| Formula | Space group | Case | Functional | Result |
|---|---|---|---|---|
| monoclinic YCrSnO6 | Cc | - | r2SCAN+U | Cr magnetic moment 1.06 μ_B |
| tetragonal Ca2Pd | I4/mcm | - | DFT (PBEsol) | wavenumber of the lowest-lying optical phonon at the Brillouin zone centre (negative if imaginary) 42.04 1/cm; 300 K lattice-scattering resistivity in the basal plane 16.41 μΩ cm; phonon contribution to the c-axis resistivity at 300 K 10.04 μΩ cm; total EPC strength λ 0.178; average distance an electron travels between collisions at 300 K 17.86 nm |
| tetragonal Nb5Ir4Zn | P4/mmm | - | DFT (r2SCAN) | CIELAB lightness 80; CIELAB red-green coordinate a* -2; color parameter b* -2; CIELAB chroma 3 |
| stillwellite-type barium borophosphate | - | - | hybrid DFT (HSE06) | calculated bandgap 7.53 eV |
| tetragonal Zr2RuPtSb2 | I-42d | - | DFT (r2SCAN) | average vibrational frequency of the zirconium atoms 182 1/cm; average vibrational frequency of the ruthenium atoms 181 1/cm; average vibrational frequency of the platinum atoms 116 1/cm; average vibrational frequency of the antimony atoms 150 1/cm |
| pyrochlore Lu2V2O7 | Fd-3m | neutral O vacancy, site 48f at 0.42 0.12 0.12, O-rich | r2SCAN+U | E_f 2.63 eV |
| monoclinic C8H18N2NiP2S2 | P21/c | - | r2SCAN+rVV10 | average N Bader charge -1.43 e; average H Bader charge 0.06 e; average Ni Bader charge 0.71 e; average C Bader charge -0.39 e; average P Bader charge 1.94 e; average S Bader charge 0.18 e |
| orthorhombic Sr3VBr8 | C222 | - | r2SCAN+U+rVV10 | magnetic moment per atom 0.25 μB/atom |
| WIr2Zn | P4/mmm | - | DFT (r2SCAN) | second-order elastic constant C11 532 GPa; second-order elastic constant C12 130 GPa; second-order elastic constant C13 198 GPa; second-order elastic constant C33 350 GPa; second-order elastic constant C44 167 GPa; second-order elastic constant C66 117 GPa |
| trigonal ordered Hf0.625Zr0.375C | P3m1 | neutral vacant C site (VC) (site 8 of 8), 48-atom simulation cell | DFT (PBEsol) | density of electronic states g(E) within roughly 0.4 eV on either side of the Fermi level 0.212 states/eV per atom |
| cubic boron nitride | - | defect pair of a C dopant on a N site and a C dopant on a N site (CN–CN) | PBE0 | Eb (C_N⁰ + C_N⁺¹ → (C_N–C_N)⁺¹, > 0 is attractive) 1.07 eV; Eb (C_N⁰ + C_N⁰ → (C_N–C_N)⁰, > 0 is attractive) 1.30 eV; Eb (C_N⁻¹ + C_N⁰ → (C_N–C_N)⁻¹, > 0 is attractive) 0.63 eV; Eb (C_N⁻¹ + C_N⁻¹ → (C_N–C_N)⁻², > 0 is attractive) -0.83 eV |
| monoclinic CrNi6Rh2 | C2/m | - | DFT (r2SCAN) | 3d orbital population per Cr atom (occupied states) 5.0; centroid of the occupied Cr 3d PDOS (EF = 0) -2.64 eV; 3d orbital population per Ni atom (occupied states) 8.8; centroid of the occupied Ni 3d PDOS (EF = 0) -2.27 eV; 4d orbital population per Rh atom (occupied states) 8.3; centroid of the occupied Rh 4d PDOS (EF = 0) -3.26 eV |